Calculated properties

crystal & space group & theory & vibrational contribution to the entropy at 50 K [J/(mol K)] & vibrational contribution to the entropy at 100 K [J/(mol K)] & vibrational contribution to the entropy at 200 K [J/(mol K)] & vibrational contribution to the entropy at 298 K [J/(mol K)] & vibrational contribution to the entropy at 600 K [J/(mol K)] & vibrational contribution to the entropy at 1000 K [J/(mol K)] \\
\hline
SrMnGe & P4/nmm & r2SCAN+rVV10 & 11.4 & 39.3 & 82.2 & 110.4 & 161.4 & 199.5 \\